Simulation summary

Ag2Au3Al (space group Cmmm, #65) | r²SCAN | orbital-resolved DOS at EF for Ag 4d (eV⁻¹ per Ag atom) 0.052 | orbital-resolved DOS at EF for Au 5d (eV⁻¹ per Au atom) 0.081 | orbital-resolved DOS at EF for Al 3p (eV⁻¹ per Al atom) 0.38
Na4PdPtH4 (space group P4/mmm, #123) | r²SCAN | orbital-resolved DOS at EF for Pd 4d (eV⁻¹ per Pd atom) 0.067 | orbital-resolved DOS at EF for Pt 5d (eV⁻¹ per Pt atom) 0.083 | orbital-resolved DOS at EF for H 1s (eV⁻¹ per H atom) 0.014
Ti5SiB2 (space group I4/mcm) | r²SCAN | orbital-resolved DOS at EF for Ti 3d (eV⁻¹ per Ti atom) 0.94 | orbital-resolved DOS at EF for Si 3p (eV⁻¹ per Si atom) 0.066 | orbital-resolved DOS at EF for B 2p (eV⁻¹ per B atom) 0.11
YCu11Zn (space group C2/m) | r²SCAN | orbital-resolved DOS at EF for Y 4d (eV⁻¹ per Y atom) 0.75 | orbital-resolved DOS at EF for Cu 3d (eV⁻¹ per Cu atom) 0.093 | orbital-resolved DOS at EF for Zn 3d (eV⁻¹ per Zn atom) 0.010
Nb7Ru6B8 (space group P6/m, #175) | r²SCAN | orbital-resolved DOS at EF for Nb 4d (eV⁻¹ per Nb atom) 0.59 | orbital-resolved DOS at EF for Ru 4d (eV⁻¹ per Ru atom) 0.53 | orbital-resolved DOS at EF for B 2p (eV⁻¹ per B atom) 0.080
hexagonal BaZrSe3 (space group P6_3/mmc, #194) | r2SCAN+rVV10 | orbital-resolved DOS at EF for Ba 5d (eV⁻¹ per Ba atom) 0.003 | orbital-resolved DOS at EF for Zr 4d (eV⁻¹ per Zr atom) 0.030 | orbital-resolved DOS at EF for Se 4p (eV⁻¹ per Se atom) 0.057
Zr6PtBi2 (space group P-62m, #189) | r²SCAN | orbital-resolved DOS at EF for Zr 4d (eV⁻¹ per Zr atom) 0.82 | orbital-resolved DOS at EF for Pt 5d (eV⁻¹ per Pt atom) 0.18 | orbital-resolved DOS at EF for Bi 6s (eV⁻¹ per Bi atom) 0.006 | orbital-resolved DOS at EF for Bi 6p (eV⁻¹ per Bi atom) 0.056
Sr2Ag7Al12 (space group P-6, #174) | r²SCAN | orbital-resolved DOS at EF for Sr 4d (eV⁻¹ per Sr atom) 0.39 | orbital-resolved DOS at EF for Ag 4d (eV⁻¹ per Ag atom) 0.071 | orbital-resolved DOS at EF for Al 3p (eV⁻¹ per Al atom) 0.33
Mo2N (space group R-3m, #166) | r²SCAN | orbital-resolved DOS at EF for Mo 4d (eV⁻¹ per Mo atom) 0.73 | orbital-resolved DOS at EF for N 2p (eV⁻¹ per N atom) 0.094
Hf3RhPd2Al3 (space group P-62m, #189) | r²SCAN | orbital-resolved DOS at EF for Hf 5d (eV⁻¹ per Hf atom) 0.87 | orbital-resolved DOS at EF for Rh 4d (eV⁻¹ per Rh atom) 0.44 | orbital-resolved DOS at EF for Pd 4d (eV⁻¹ per Pd atom) 0.22 | orbital-resolved DOS at EF for Al 3p (eV⁻¹ per Al atom) 0.41
YCo2Al3 (space group P6/mmm, #191) | r²SCAN | orbital-resolved DOS at EF for Y 4d (eV⁻¹ per Y atom) 0.44 | orbital-resolved DOS at EF for Co 3d (eV⁻¹ per Co atom) 0.78 | orbital-resolved DOS at EF for Al 3p (eV⁻¹ per Al atom) 0.24
RbAgCmTe3 (space group Cmcm, #63) | r2SCAN+rVV10 | orbital-resolved DOS at EF for Ag 4d (eV⁻¹ per Ag atom) 0.26 | Cm 6d partial density of states at the Fermi level per eV per Cm atom 0.14 | Cm 5f partial density of states at the Fermi level per eV per Cm atom 0.14 | orbital-resolved DOS at EF for Te 5s (eV⁻¹ per Te atom) 0.005 | orbital-resolved DOS at EF for Te 5p (eV⁻¹ per Te atom) 0.88
Nb2Mo3 (space group I4/mmm, #139) | r²SCAN | orbital-resolved DOS at EF for Nb 4d (eV⁻¹ per Nb atom) 0.37 | orbital-resolved DOS at EF for Mo 4d (eV⁻¹ per Mo atom) 0.46
tetragonal perovskite SrRuO3 (space group I4/mcm, #140) | r²SCAN | orbital-resolved DOS at EF for Sr 4d (eV⁻¹ per Sr atom) 0.022 | orbital-resolved DOS at EF for Ru 4d (eV⁻¹ per Ru atom) 0.74 | orbital-resolved DOS at EF for O 2p (eV⁻¹ per O atom) 0.11
Sc5Pd2As (space group I4/mcm, #140) | r²SCAN | orbital-resolved DOS at EF for Sc 3d (eV⁻¹ per Sc atom) 0.83 | orbital-resolved DOS at EF for Pd 4d (eV⁻¹ per Pd atom) 0.11 | orbital-resolved DOS at EF for As 4s (eV⁻¹ per As atom) 0.018 | orbital-resolved DOS at EF for As 4p (eV⁻¹ per As atom) 0.085
LaEu2SnN (space group P4/mmm) | r2SCAN+rVV10 | orbital-resolved DOS at EF for La 5d (eV⁻¹ per La atom) 0.12 | orbital-resolved DOS at EF for La 4f (eV⁻¹ per La atom) 0.016 | orbital-resolved DOS at EF for Eu 5d (eV⁻¹ per Eu atom) 0.080 | orbital-resolved DOS at EF for Eu 4f (eV⁻¹ per Eu atom) 1.31 | orbital-resolved DOS at EF for Sn 5s (eV⁻¹ per Sn atom) 0.002 | orbital-resolved DOS at EF for Sn 5p (eV⁻¹ per Sn atom) 0.071
In4PbBi3 (space group I4/mcm) | r2SCAN+rVV10 | orbital-resolved DOS at EF for In 5s (eV⁻¹ per In atom) 0.12 | orbital-resolved DOS at EF for In 5p (eV⁻¹ per In atom) 0.20 | orbital-resolved DOS at EF for Pb 6s (eV⁻¹ per Pb atom) 0.058 | orbital-resolved DOS at EF for Pb 6p (eV⁻¹ per Pb atom) 0.15 | orbital-resolved DOS at EF for Bi 6s (eV⁻¹ per Bi atom) 0.023 | orbital-resolved DOS at EF for Bi 6p (eV⁻¹ per Bi atom) 0.57
Sc2PtAg (space group P4/mmm, #123) | r²SCAN | orbital-resolved DOS at EF for Sc 3d (eV⁻¹ per Sc atom) 0.75 | orbital-resolved DOS at EF for Pt 5d (eV⁻¹ per Pt atom) 0.22 | orbital-resolved DOS at EF for Ag 4d (eV⁻¹ per Ag atom) 0.077
Ca2RuGaN (space group P4/mmm, #123) | r²SCAN | orbital-resolved DOS at EF for Ca 3d (eV⁻¹ per Ca atom) 0.15 | orbital-resolved DOS at EF for Ru 4d (eV⁻¹ per Ru atom) 0.43 | orbital-resolved DOS at EF for Ga 4s (eV⁻¹ per Ga atom) 0.025 | orbital-resolved DOS at EF for Ga 4p (eV⁻¹ per Ga atom) 0.39 | orbital-resolved DOS at EF for N 2p (eV⁻¹ per N atom) 0.098
MnPd6Pt2 (space group C2/m, #12) | r²SCAN | orbital-resolved DOS at EF for Mn 3d (eV⁻¹ per Mn atom) 0.27 | orbital-resolved DOS at EF for Pd 4d (eV⁻¹ per Pd atom) 1.38 | orbital-resolved DOS at EF for Pt 5d (eV⁻¹ per Pt atom) 1.61
NdCuGa3 (space group I4mm, #107) | r²SCAN | orbital-resolved DOS at EF for Nd 5d (eV⁻¹ per Nd atom) 0.51 | orbital-resolved DOS at EF for Cu 3d (eV⁻¹ per Cu atom) 0.071 | orbital-resolved DOS at EF for Ga 4s (eV⁻¹ per Ga atom) 0.030 | orbital-resolved DOS at EF for Ga 4p (eV⁻¹ per Ga atom) 0.19
Ba2Mg4AgSn3 (space group P-4m2, #115) | r²SCAN | orbital-resolved DOS at EF for Ba 5d (eV⁻¹ per Ba atom) 0.68 | orbital-resolved DOS at EF for Ag 4d (eV⁻¹ per Ag atom) 0.018 | orbital-resolved DOS at EF for Sn 5s (eV⁻¹ per Sn atom) 0.013 | orbital-resolved DOS at EF for Sn 5p (eV⁻¹ per Sn atom) 0.37
BaIr3Si2 (space group P6/mmm, #191) | r²SCAN | orbital-resolved DOS at EF for Ba 5d (eV⁻¹ per Ba atom) 0.18 | orbital-resolved DOS at EF for Ir 5d (eV⁻¹ per Ir atom) 0.27 | orbital-resolved DOS at EF for Si 3p (eV⁻¹ per Si atom) 0.20
PdPt10In6 (space group C2/m) | r²SCAN | orbital-resolved DOS at EF for Pd 4d (eV⁻¹ per Pd atom) 0.21 | orbital-resolved DOS at EF for Pt 5d (eV⁻¹ per Pt atom) 0.30 | orbital-resolved DOS at EF for In 5s (eV⁻¹ per In atom) 0.052 | orbital-resolved DOS at EF for In 5p (eV⁻¹ per In atom) 0.19
LiPd6Si4 (space group P-6m2, #187) | r²SCAN | orbital-resolved DOS at EF for Pd 4d (eV⁻¹ per Pd atom) 0.13 | orbital-resolved DOS at EF for Si 3p (eV⁻¹ per Si atom) 0.30
Ca3NiAg (space group P2_1/m, #11) | r²SCAN | orbital-resolved DOS at EF for Ca 3d (eV⁻¹ per Ca atom) 0.43 | orbital-resolved DOS at EF for Ni 3d (eV⁻¹ per Ni atom) 0.54 | orbital-resolved DOS at EF for Ag 4d (eV⁻¹ per Ag atom) 0.023
BaPd5As2 (space group Immm, #71) | r²SCAN | orbital-resolved DOS at EF for Ba 5d (eV⁻¹ per Ba atom) 0.43 | orbital-resolved DOS at EF for Pd 4d (eV⁻¹ per Pd atom) 0.55 | orbital-resolved DOS at EF for As 4s (eV⁻¹ per As atom) 0.029 | orbital-resolved DOS at EF for As 4p (eV⁻¹ per As atom) 0.79
NiRu3P8 (space group P2/m, #10) | r²SCAN | orbital-resolved DOS at EF for Ni 3d (eV⁻¹ per Ni atom) 0.55 | orbital-resolved DOS at EF for Ru 4d (eV⁻¹ per Ru atom) 0.42 | orbital-resolved DOS at EF for P 3p (eV⁻¹ per P atom) 0.20
Sc3FeAl3Si2 (space group P-62m, #189) | r²SCAN | orbital-resolved DOS at EF for Sc 3d (eV⁻¹ per Sc atom) 0.27 | orbital-resolved DOS at EF for Fe 3d (eV⁻¹ per Fe atom) 0.76 | orbital-resolved DOS at EF for Al 3p (eV⁻¹ per Al atom) 0.067 | orbital-resolved DOS at EF for Si 3p (eV⁻¹ per Si atom) 0.071
IrIn8Bi2 (space group P-1) | r²SCAN | orbital-resolved DOS at EF for Ir 5d (eV⁻¹ per Ir atom) 0.39 | orbital-resolved DOS at EF for In 5s (eV⁻¹ per In atom) 0.087 | orbital-resolved DOS at EF for In 5p (eV⁻¹ per In atom) 0.24 | orbital-resolved DOS at EF for Bi 6s (eV⁻¹ per Bi atom) 0.047 | orbital-resolved DOS at EF for Bi 6p (eV⁻¹ per Bi atom) 0.39
Ti2NiPd6 (space group Fmmm, #69) | r²SCAN | orbital-resolved DOS at EF for Ti 3d (eV⁻¹ per Ti atom) 0.45 | orbital-resolved DOS at EF for Ni 3d (eV⁻¹ per Ni atom) 0.22 | orbital-resolved DOS at EF for Pd 4d (eV⁻¹ per Pd atom) 0.14
Sc6Ni5Ir (space group Cmmm) | r²SCAN | orbital-resolved DOS at EF for Sc 3d (eV⁻¹ per Sc atom) 0.48 | orbital-resolved DOS at EF for Ni 3d (eV⁻¹ per Ni atom) 0.50 | orbital-resolved DOS at EF for Ir 5d (eV⁻¹ per Ir atom) 0.34